Formula, Space group, Functional, Result
Ag2AlBS4, I-4, r²SCAN shifted to the HSE06 gap, real part of the refractive index at 589 nm with the electric field perpendicular to c 2.55; index of refraction along c at a wavelength of 589 nm 2.47
alpha-CrPO4-type SrCo2Fe(PO4)3, -, r²SCAN+U shifted to the HSE06 gap, real part of the refractive index for E ∥ a at 589 nm 1.84; refractive index along the b axis at 589 nm 1.80; index of refraction along c at a wavelength of 589 nm 1.82
CaAl2As2O7, R32, r²SCAN shifted to the HSE06 gap, real part of the refractive index at 589 nm with the electric field perpendicular to c 1.81; index of refraction along c at a wavelength of 589 nm 1.71
Co(H2SeO3)2Cl2·2H2O, P21/c, r²SCAN+U+rVV10 shifted to the HSE06 gap, refractive index along c* at a wavelength of 589 nm 1.75; refractive index along the b axis at 589 nm 1.79; real part of the refractive index for E ∥ a at 589 nm 1.87
Ba3Mn2TiO9, P63/mmc, r²SCAN+U shifted to the HSE06 gap, real part of the refractive index at 589 nm with the electric field perpendicular to c 2.39; index of refraction along c at a wavelength of 589 nm 2.48
Ca4SeS3, P4/mmm, r²SCAN shifted to the HSE06 gap, real part of the refractive index at 589 nm with the electric field perpendicular to c 2.25; index of refraction along c at a wavelength of 589 nm 2.24
WP3O9, Cc, r²SCAN+U shifted to the HSE06 gap, refractive index along the b axis at 589 nm 1.68; index of refraction at 589 nm for light polarized 58° from the c-axis 1.69; RI at 589 nm (vibration direction 21° from a) 1.70
ScOsO4, P21/c, r²SCAN shifted to the HSE06 gap, refractive index nearly perpendicular to (100) at a wavelength of 589 nm 2.87; refractive index along the b axis at 589 nm 3.61; index of refraction at 589 nm for light polarized 6° from the c-axis 3.91
Cs6US6, R-3, r²SCAN+rVV10 shifted to the HSE06 gap, real part of the refractive index at 589 nm with the electric field perpendicular to c 2.29; index of refraction along c at a wavelength of 589 nm 2.24
Tl3BiPu2Te6, C2/m, r²SCAN+rVV10 shifted to the HSE06 gap, RI at 589 nm (vibration direction 52° from a) 4.26; refractive index along the b axis at 589 nm 4.34; index of refraction at 589 nm for light polarized 33° from the c-axis 4.36
CeZnAsN, R-3m, r²SCAN shifted to the HSE06 gap, real part of the refractive index at 589 nm with the electric field perpendicular to c 4.03; index of refraction along c at a wavelength of 589 nm 4.67
C12H14CuO7P2, C2/c, r²SCAN+rVV10 shifted to the HSE06 gap, RI at 589 nm (close to the ab-plane normal) 1.60; refractive index along the b axis at 589 nm 1.69; RI at 589 nm (vibration direction 5° from a) 1.80
PmScNpO6, P-31c, r²SCAN shifted to the HSE06 gap, real part of the refractive index at 589 nm with the electric field perpendicular to c 2.14; index of refraction along c at a wavelength of 589 nm 1.99
WMo3Te2Se6, P-6m2, r²SCAN+rVV10 shifted to the HSE06 gap, real part of the refractive index at 589 nm with the electric field perpendicular to c 4.92; index of refraction along c at a wavelength of 589 nm 3.64
C22H30MgN4O12, P-1, r²SCAN+rVV10 shifted to the HSE06 gap, RI at 589 nm (vibration direction 20° from a) 1.58; refractive index for 589 nm light polarised at an angle of 33° to the b-axis 1.80; index of refraction at 589 nm for light polarized 37° from the c-axis 1.83
MnSc2SnO6, R3, r²SCAN+U shifted to the HSE06 gap, real part of the refractive index at 589 nm with the electric field perpendicular to c 2.06; index of refraction along c at a wavelength of 589 nm 2.01